First-principles data

orthorhombic GaMgF5 in No. 20, antisite magnesium on the gallium sublattice (MgGa) | r2SCAN with HSE06 band edges (remark: further charges may be stable) | number of unpaired spins in charge state 0: 1 | number of unpaired spins in charge state -1: 0.00
orthorhombic Al5Zn2La in No. 71 | r²SCAN | real permittivity ε′ at 633 nm: -7.8 | ε2 at 633 nm: 30
orthorhombic ZnSr2Si3 in No. 69 | r²SCAN | shear modulus: 48.4 GPa | Young modulus: 115 GPa | Poisson ratio: 0.19 | crystal density: 3.89 g cm⁻³ | B: 60.1 GPa | AU: 0.23
Al2V4O13 in C2/m | r²SCAN | calculated minimum direct energy gap: 1.13 eV
CaMg2 in I4/mmm | r²SCAN | bare conduction-electron plasma energy Ep: 5.68 eV | first (lowest) plasmon energy: 9.97 eV | localised surface plasmon Q factor (−ε1/ε2) for 633 nm light: 1.5 | solar absorptance αs (opaque): 23 % | luminous transmittance T_lum for a 10 nm thin film: 34 % | hyperbolic bandwidth: 0.00 eV
tetragonal Au4Mn(121) slab in No. 87, top layer Au4Mn, then Au4Mn | r²SCAN | tensile surface stress τ averaged over in-plane directions: 2.6 N/m
orthorhombic Ni6CoFeB4 in No. 38, at 4 gigapascals | GGA-PBEsol | magnetic moment: 0.2 μB per atom
cubic Zn4PdCa in No. 216 | r²SCAN | N(EF): 0.054 per eV per atom
orthorhombic Zn4S2TeSe in No. 17, 2/2 superlattice | HSE | formation energy from the elements: -0.8 eV per atom
monoclinic Nb2Ta4Si3C3 in No. 15 | r²SCAN | EFG tensor eigenvalue Vzz for Nb: -0.61 ×10²¹ V/m² | EFG asymmetry parameter η at the Nb site: 0.12 | absolute value of the nuclear quadrupole coupling constant of niobium: 4.75 MHz | highest zero-field quadrupole resonance frequency of the Nb nuclei: 0.791 MHz
monoclinic NpCu2Ba2S5 in No. 12 | r²SCAN | calculated minimum direct energy gap: 0.94 eV
triclinic HMnCl3 in No. 2, sheet, 2 monolayers | rVV10 (remark: not the ground state) | cleaving energy: 0.2 J m-2
tetragonal Ru5Y2GeSi2 in No. 127 | r²SCAN | R(450 nm): 46 % | R(550 nm): 44 % | R(633 nm): 45 % | R(650 nm): 45 %
orthorhombic PdAg2O2 in No. 71, r2SCAN-optimized structure | PBE0 | calculated minimum direct energy gap: 2.99 eV
orthorhombic PdAg2Br4 in No. 64 | r2SCAN+rVV10 | distance between the nearest palladium and bromine atoms: 2.46 Å | distance between the nearest silver and bromine atoms: 2.74 Å
Au2ZnAl2 in Pmmn | r²SCAN | interband part of Im ε(ω) at a photon energy of 0.5 eV: 40 | interband part of Im ε(ω) at a photon energy of 0.75 eV: 22 | interband part of Im ε(ω) at a photon energy of 1 eV: 19 | interband part of Im ε(ω) at a photon energy of 1.25 eV: 22 | interband part of Im ε(ω) at a photon energy of 1.5 eV: 18 | interband part of Im ε(ω) at a photon energy of 2 eV: 18